Simulation summary

r2SCAN run on EuNiOSe (space group P4/nmm) finished: site moments (Eu) = 6.17 μB, site moments (Ni) = -1.07 μB, site moments (O) = -0.11 μB, site moments (Se) = -0.19 μB
r2SCAN run on orthorhombic Ca3Pd2Sn7 (space group Cmmm) finished: interband ε2 (0.5 eV) = 74, interband ε2 (0.75 eV) = 42, interband ε2 (1 eV) = 29, interband ε2 (1.25 eV) = 28, interband ε2 (1.5 eV) = 23, interband ε2 (2 eV) = 15
r2SCAN run on orthorhombic Hf2ZrNi4Ge2Si2 (space group Immm) finished: shear modulus = 113 GPa, Young's modulus = 280 GPa, Poisson ratio = 0.24, density = 9.33 g/cm³, hydrostatic bulk modulus = 178 GPa, universal anisotropy index = 0.08
r2SCAN run on trigonal MgIn2Ge2 (space group P-3m1) finished: volume = 23.4 Å³ per atom
r²SCAN+rVV10 run on monoclinic CsKSiSeS2 (space group C2/m), temperature: 300 K finished: cubic forces at classical thermal displacements percent of harmonic = 20, four phonon percent of heat carrying phonons scattering = 22, tunnelling percent of conductivity = 17
SCAN0 run on tetragonal NaCuHgSnSe4 (space group I-4), (110) in-plane biaxial strain of +2.4% finished: calculated band gap = 1.31 eV
r2SCAN run on cubic Ta6IrAu (211) (space group Pm-3) finished: surface energy = 2.80 J/m²
r²SCAN+rVV10 run on Hg2NpO4 (space group P-1), at 300 K finished: lattice thermal conductivity within one 100 nm grain (a) = 4.0 W/(m K), lattice thermal conductivity within one 100 nm grain (b) = 1.5 W/(m K), lattice thermal conductivity within one 100 nm grain (c) = 2.4 W/(m K)
LDA run on tetragonal FeCoS2 (space group P-4m2) finished: density of states within about 0.2 eV of the Fermi level = 0.411 states/eV per atom, mean Fermi velocity = 3.887 10⁵ m/s
MACE-MPA-0 (machine-learned potential) run on tetragonal V2Tl (space group I4/mmm), at the lattice parameters of Nb2Tl (remark: without LO-TO splitting) finished: top optical phonon = 187 cm⁻¹
SevenNet-0 (machine-learned potential) run on hexagonal Mg2CoSn (space group P63/mmc), -2% [11-20] uniaxial strain finished: lowest optical phonon at the zone centre (negative if imaginary) = 78.48 cm⁻¹
r2SCAN run on orthorhombic Sc2Ni3Si5 (space group Ibam) finished: interband ε2 (3 eV) = 17, interband ε2 (5 eV) = 10